Calculated properties

With r2SCAN+rVV10, we obtain for amorphous Si0.81Y0.13La0.06O1.9 (remark: a learned potential made the glass) a Born effective charge averaged over La atoms of 3.76 e, a Born effective charge averaged over O atoms of -1.73 e, a Born effective charge averaged over Si atoms of 3.23 e and a Born effective charge averaged over Y atoms of 3.54 e.

Calculations on amorphous silicon calcium oxynitride (Ca/(Si+Ca) = 0.33, N/(N+O) = 0.18) with r2SCAN+rVV10 (remark: a learned potential made the glass) yield a Born effective charge averaged over Ca atoms of 2.38 e, a Born effective charge averaged over N atoms of -2.12 e, a Born effective charge averaged over O atoms of -1.81 e and a Born effective charge averaged over Si atoms of 3.10 e.

With r2SCAN+rVV10, we obtain for amorphous Al0.39Ta0.36Ti0.25O1.985 (remark: a learned potential made the glass) a Born effective charge averaged over Al atoms of 3.18 e, a Born effective charge averaged over O atoms of -2.25 e, a Born effective charge averaged over Ta atoms of 5.75 e and a Born effective charge averaged over Ti atoms of 4.66 e.

With r2SCAN+rVV10, we obtain for amorphous Sb5Se87Te8 (remark: a learned potential made the glass) a Born effective charge averaged over Sb atoms of 2.67 e, a Born effective charge averaged over Se atoms of -0.23 e and a Born effective charge averaged over Te atoms of 1.09 e.

Calculations on amorphous Si67Al33 oxynitride with 65% N with r2SCAN+rVV10 (remark: a learned potential made the glass) yield a Born effective charge averaged over Al atoms of 2.80 e, a Born effective charge averaged over N atoms of -2.35 e, a Born effective charge averaged over O atoms of -2.00 e and a Born effective charge averaged over Si atoms of 3.22 e.

Calculations on amorphous Ge40As17Se43 with r2SCAN+rVV10 (remark: a learned potential made the glass) yield a Born effective charge averaged over As atoms of -0.27 e, a Born effective charge averaged over Ge atoms of 1.97 e and a Born effective charge averaged over Se atoms of -1.76 e.

Calculations on amorphous Pb0.1Te0.9O1.9 with r2SCAN+rVV10 (remark: a learned potential made the glass) yield a Born effective charge averaged over O atoms of -2.23 e, a Born effective charge averaged over Pb atoms of 3.25 e and a Born effective charge averaged over Te atoms of 4.32 e.

With r2SCAN+rVV10, we obtain for amorphous Hf0.84Ti0.16O2 (remark: a learned potential made the glass) a Born effective charge averaged over Hf atoms of 5.12 e, a Born effective charge averaged over O atoms of -2.54 e and a Born effective charge averaged over Ti atoms of 4.82 e.

With r2SCAN+rVV10, we obtain for an amorphous solid of 33.9% Na2O, 66.1% SiO2 by moles (remark: a learned potential made the glass) a Born effective charge averaged over Na atoms of 1.06 e, a Born effective charge averaged over O atoms of -1.59 e and a Born effective charge averaged over Si atoms of 2.90 e.

Calculations on amorphous Al55Si26B19 oxide with r2SCAN+rVV10 (remark: a learned potential made the glass) yield a Born effective charge averaged over Al atoms of 2.75 e, a Born effective charge averaged over B atoms of 2.16 e, a Born effective charge averaged over O atoms of -1.69 e and a Born effective charge averaged over Si atoms of 3.17 e.

With r2SCAN+rVV10, we obtain for amorphous lanthanum hafnium oxynitride (Hf/(La+Hf) = 0.38, N/(N+O) = 0.35) (remark: a learned potential made the glass) a Born effective charge averaged over Hf atoms of 4.25 e, a Born effective charge averaged over La atoms of 4.10 e, a Born effective charge averaged over N atoms of -3.21 e and a Born effective charge averaged over O atoms of -2.70 e.

With r2SCAN+rVV10, we obtain for amorphous In0.09As0.4Se0.51 (remark: a learned potential made the glass) a Born effective charge averaged over As atoms of 1.22 e, a Born effective charge averaged over In atoms of 3.08 e and a Born effective charge averaged over Se atoms of -1.51 e.